Computed values

When the (310) surface plane of Sr₅Ir₆O₁₈ (space group Im-3) is calculated with r²SCAN, the surface energy γ is 0.77 J/m^2.

When the (20-21) surface plane of Hf₉W₄Se (space group P6₃/mmc) is calculated with r²SCAN, the surface energy γ is 2.16 J/m^2.

We ran r2SCAN+rVV10 on the (11-20) surface plane of BeSi₄Te (space group P3m1) and found that its surface energy γ is 1.34 J/m^2.

When the (111) surface plane of magnesium scandium sulfide thiospinel (top layer a half-occupied layer of Sc, then Mg) is calculated with r²SCAN, the surface energy γ is 0.94 J/m^2.